Hf2MoNb2N5 (I4mm) by PBE => volume of the unit cell (Z = 2) 221.6 Å³, volume per atom 11.08 Å³
intermetallic HfTi3Mn2 (No. 123) by PET-OMat-S (machine-learned potential) => cell volume V (6 atoms) 92.31 Å³
intermetallic Sr4Pt2Pd (No. 166) by HISS+SOC => unit-cell volume (hexagonal axes) 604.7 Å³, number of atoms in the cell 21
zirconium palladium antimonide (Zr3Pd4Sb4) (No. 121) by MS1 => unit-cell volume (Z = 2) 497.1 Å³
intermetallic Zr6Cr3NiIr2 (No. 65) by r²SCAN+rVV10 => volume of the conventional unit cell 413.5 Å³, number of formula units Z 2
intermetallic La4CuZn (No. 123) by PBEsol => cell volume V 160.0 Å³, number of atoms in the cell 6, volume per atom 26.67 Å³
intermetallic RhIn2 (No. 36) by r2SCAN => cell volume (Z = 4) 265.4 Å³
strontium tin selenide (Sr2SnSe5) (No. 18) by revPBE+D3 => conventional cell volume 1664 Å³, number of formula units Z 8
CrZn2SbO6 (No. 11) by r²SCAN+U => volume of the conventional unit cell 204.8 Å³, number of atoms in the cell 20
ScRhSi2 (Pnma) by r²SCAN+rVV10 => conventional cell volume 240.2 Å³, number of formula units Z 4
LaLuSbBi (No. 8) by PBEsol => cell volume 248.2 Å³, number of atoms in the cell 8
ZnMgGeSiO6 (No. 146) by PBE => conventional cell volume (hexagonal axes) 290.3 Å³, number of formula units Z 3
KZnBH4Cl2 (No. 11) by r2SCAN => unit cell volume (18 atoms) 311.4 Å³
HfSnSiO6 (No. 3) by PET-OMAD-S (machine-learned potential) => unit-cell volume 179.3 Å³, number of atoms in the cell 9
IrRbAgKH6 (No. 216) by r²SCAN+SOC => conventional cell volume (Z = 4) 549.4 Å³, volume per atom 13.74 Å³
A15 Nb3Pt (Pm-3n) by PBEsol => volume of the unit cell (Z = 2) 134.8 Å³